crystal	symmetry	system	method	result
CsY3S4	R-3m	-	r²SCAN+rVV10	density 4.47 g/cm^3; energy relative to competing phases 9 meV per atom; E_coh per atom 5.50 eV/atom; N(EF) 0.33 per eV per atom
Sr6BiFeB6O18	R-3	(31-42) facet, terminated by 2 O over O, from the bulk band edges	r²SCAN+U	surface ionization potential 5.45 eV